Calculated properties

[r²SCAN+rVV10] SrPb2USe6 (R3): E_hull = 131 meV atom⁻¹, cohesive energy E_c = 4.14 eV/atom, calculated density = 6.43 g/cm^3, E_form (SOC) = -1.076 eV/atom
[HSE06+SOC] Li6Nb2O7 (P-1, triclinic), conduction electrons: Seebeck coefficient S at T = 600 K and doping concentration 1e+18 cm⁻³ = -592 μV K⁻¹, Seebeck coefficient S at T = 600 K and doping concentration 1e+19 cm⁻³ = -395 μV K⁻¹, Seebeck coefficient S at T = 600 K and doping concentration 1e+20 cm⁻³ = -208 μV K⁻¹, Seebeck coefficient S at T = 600 K and doping concentration 1e+21 cm⁻³ = -83 μV K⁻¹
[DFT (r2SCAN)] La2MgO6Rh (P2_1/c, monoclinic) (remark: may be too low, without LO-TO splitting): max. phonon frequency = 678 cm-1
[DFT (r2SCAN)] Al5Rh2Sr (Immm, orthorhombic): elastic constant C11 = 97.2 GPa, elastic constant C12 = 59.4 GPa, elastic constant C13 = 46.0 GPa, elastic constant C22 = 153 GPa, elastic constant C23 = 61.4 GPa, elastic constant C33 = 117 GPa
[r²SCAN+SOC] potassium niobate (KNbO3) (Pm-3m, cubic): spin-splitting coefficient α_CB = 0.00 eV Å
[r²SCAN+rVV10] LaPTe (Pnma, orthorhombic): optical dielectric constant (real part, 633 nm) = 15, ε″(633 nm) = 8.3
[r²SCAN+U+rVV10] I6UV (C2/m, monoclinic): electric field gradient (EFG) V_zz at vanadium nuclei = -0.56 ×10²¹ V/m², η_Q(V) = 0.04, abs(C_Q) for V = 0.709 MHz, V NQR frequency ν_NQR (highest line) = 0.152 MHz
[DFT (r2SCAN)] Sr2PtAu3Sn4 (P-4m2): per-atom electron population of the occupied Sn(5p) states = 3.1, E_F-referenced center of mass of the occupied Sn 5p partial DOS = -3.15 eV
[r²SCAN+rVV10 with HSE06 band edges] Ti3Ge (110) contact to AlN (10-10) (remark: this method failed a lab check: a barrier's change between two metals on one substrate): barrier height Φ_Bn = 2.16 eV, barrier height Φ_Bp = 3.48 eV
[r²SCAN with HSE06 band edges] RuAsSe (P21), interstitial H, in the growth that favours it most: formation energy ΔE_f with the Fermi level at the center of the bandgap = 1.40 eV
[r²SCAN+rVV10] AgCa2Cl9Cs3 (P-3m1, trigonal): density of states at the Fermi energy = 0.53 per eV per atom
[HSEsol] marcasite FeTe2 (Pnnm): local spin moment on Fe = 0.00 μB
[DFT (r2SCAN)] Si–N–O glass (36.4 at.% Si, 18.2 at.% N and 45.5 at.% O), silver at an interstitial site (Ag_{i}), mean over sites (remark: the same calculation in HSE06 failed its lab check in oxides; a learned potential made the glass): trap level E_t − E_v (2+/+) = -0.93 eV, trap level E_t − E_v (+/0) = 2.79 eV, trap level E_t − E_v (0/−) = 2.96 eV, trap level E_t − E_v (+/−) = 2.87 eV
[r²SCAN+rVV10] C12H13N5O2 (P-1, triclinic): minimum H–N interatomic distance = 1.00 Å, minimum C–H interatomic distance = 1.08 Å, minimum O–N interatomic distance = 1.28 Å, minimum C–N interatomic distance = 1.30 Å, minimum C–O interatomic distance = 1.32 Å, C–C nearest-neighbor distance = 1.38 Å
[r²SCAN+SOC] N4Ta2Zn (Fd-3m, cubic) (remark: The undoped crystal's own electrons and holes change the coefficient by 10 μV/K or more up to 10¹⁸ per cm³ at 600 K and up to 10¹⁹ at 900 K, and the second set's often at heavier doping and lower temperature too. Those values, of which some even have their sign reversed, hang on the gap, and on giving electrons and holes the same relaxation time. r2SCAN usually makes a gap too narrow. HSE06 gives these bands a gap of 1.10 eV): intrinsic Seebeck coefficient at 300 K = -397 μV K⁻¹, intrinsic Seebeck coefficient at 600 K = -241 μV K⁻¹, intrinsic Seebeck coefficient at 900 K = -170 μV K⁻¹
[PET-OMat-S (machine-learned potential)] AgCu2S8Ti3 (R-3m, rhombohedral): heat of formation = -0.87 eV/atom